Simulation summary

* BeMgSe2 [Cm, monoclinic]: r2SCAN unit cell volume (Z = 4) 341.9 Å³
* Sc3Sb2Te [P-3m1]: r2SCAN cell volume 153.2 Å³, number of formula units Z 1
* Mo2S3Te [P3m1]: PBE+D3(BJ) volume of the conventional unit cell 112.6 Å³, number of formula units Z 1
* BLi2Pd3 [P4_332, cubic]: r2SCAN+D4 cell volume V 307.4 Å³, number of atoms in the cell 24
* geversite (platinum diantimonide): PET-OMAD-S (machine-learned potential) volume of the unit cell 269.8 Å³, number of atoms in the cell 12
* KLiS2Sn [C2/m, monoclinic]: r2SCAN unit-cell volume 535.5 Å³, number of formula units Z 4, volume per atom 26.78 Å³
* CsRbAu2Cl2F4 [Cm]: WC volume of the unit cell 463.3 Å³, number of formula units Z 2
* KAgCdS2 [P2/c]: r2SCAN+D4+SOC unit cell volume (10 atoms) 258.2 Å³, volume per atom 25.82 Å³